Simulation summary

## molybdenum cobalt silicide MoCo5Si4 (P4/mmm)
DFT-r2SCAN results
remark: another spin order may be lower
net magnetisation: 4.11 μB per formula unit